First-principles data

Crystal	Space group	Case	Method	Remark	Result	measured
VCrPt6	Fm-3m	-	PBE	-	volume 15 Å^3/atom	-
SrS4O13	C2/c	-	r²SCAN+rVV10	without LO-TO splitting	highest optical phonon frequency at Γ 1417 cm-1	-
hexagonal diamond Si	P63/mmc	+2.25% shear strain between [1-100] and [11-20]	PET-MAD-S 1.6 (machine-learned potential)	-	strain energy per atom 1.545 meV/atom; σ_shear 1.176 GPa	-
ordered AlSe0.5S0.5	P2/m	-	r²SCAN+D4	-	net magnetization 0.0 μ_B/atom	-
KHS	I4/m	-	HSE06	-	computed min. direct gap 4.55 eV	-
Zr2SnPtS8	C2/m	two-dimensional crystal, 1 layer	SevenNet-0+D3(BJ) (machine-learned potential)	-	cleaving energy 0.5 J m-2	-
Mg6SbAsN2	P4/mmm	-	HSE06	-	computed VBM–CBM gap 1.7 eV	-
SbAs3Se6	P1	-	r²SCAN+D4	-	net magnetization 0.0 μ_B/atom	-
ordered Cs0.5Rb0.5Se	P-62m	-	HSE06	-	computed min. direct gap 2.10 eV	-
MnPS3	C2/m	Ge-for-Mn substitution, 1 in 6	LDA	-	net magnetic moment of the simulation cell (spin only) 5 μ_B; largest on-site spin moment 4.014 μ_B	-
Al2InN3	P-3m1	-	PET-OMat-S (machine-learned potential)	-	formation energy per atom -0.6 eV per atom	-
CaFeF6	C2/c	-	r²SCAN+U	the magnetic order is undecided	maximum local magnetic moment 3.31 μ_B; net magnetization 0.00 T; energy change from FM to the most stable non-FM ordering 0.0 meV per magnetic atom	-
NaPbP	R3m	-	r2SCAN	-	ε(0) 15	-
Sr2N	R-3m	-	rev-vdW-DF2	-	net magnetization 0.0 μ_B/atom	-
Ca2SnS4	Cmmm	-	r2SCAN	-	volume 25 Å^3/atom	-
Ta2VN3	P3	-	r2SCAN	-	formation energy per atom -1.3 eV per atom	-
CaF2	Fm-3m	+1% biaxial strain in the (111) plane	LDA	-	computed VBM–CBM gap 7.0 eV	unstrained CaF2 (Fm-3m): band gap = 12.6 eV
Cd2PbAs2	P-3m1	-	r²SCAN+rVV10	-	net magnetization 0.0 μ_B/atom	-
ordered BiSbSe0.5Te2.5	-	As-for-Te substitution (next to 1 Bi and 2 Sb) in a sheet, 10% As	LDA	-	work function 5.4 eV	-
BaCd	Pm-3m	-	PBEsol	-	unit cell dimension a 4.150 Å; density ρ 5.801 g/cm³; ⟨dNN⟩ 3.594 Å	a = 4.207 Å (CsCl type)
bcc Rb	-	-	LDA	-	density of states within about 0.2 eV of the Fermi energy 0.812 states/eV per atom; mean Fermi speed 7.315 10⁵ m/s; orientationally averaged unscreened plasma frequency 4.279 eV; directionally averaged resistivity–mean free path product 20.75 10⁻¹⁶ Ω m²	plasma energy = 3.65 eV (from optical plasma edge, core polarisation neglected)
LaFe2P2	I4/mmm	-	WC	-	density of states within about 0.2 eV of the Fermi energy 0.698 states/eV per atom	-
InBP2	R-3m	-	r2SCAN	-	frequency of the lowest Γ-point optical mode (negative values denote imaginary frequencies) -45.99 cm-1	-
ordered Ta0.5Nb0.5N	Pmm2	-	PBE+rVV10L	-	volume 11 Å^3/atom	-
zinc-blende InP	F-43m	+1% uniaxial strain along [111]	GFN1-xTB (tight binding)	-	frequency of the lowest Γ-point optical mode (negative values denote imaginary frequencies) 328.8 cm-1	-
KNaPdF6	P4/nmm	-	HSE06	-	computed min. direct gap 4.30 eV	-
BaPtBi	P63/mmc	-	r²SCAN+rVV10	-	minimum plasma energy over polarizations 1.23 eV; solar absorptivity of a planar surface 53 %; spectrally averaged (400–700 nm) volume-normalised absorption of a small nanosphere in water 23.3 μm² per μm³	-
Na5AuSb2	R-3m	-	derived from G0W0@r²SCAN (with r²SCAN's spin-orbit coupling added)	-	computed absolute offset from 0.8 eV of the G₀W₀ energy gap Eg including spin-orbit interaction 0.08 eV	-
HfZr2	C2/m	-	r2SCAN	-	net magnetization 0.0 μ_B/atom	-
KCuAl2SeS3	Ama2	-	r²SCAN+rVV10	-	formation energy per atom -1.1 eV per atom	-
IrCu	P-6m2	-	PET-OMat-S (machine-learned potential)	-	volume 13 Å^3/atom	-
Ba3Mg4Ge4	I4/mmm	-	r2SCAN	-	formation energy per atom -0.6 eV per atom	-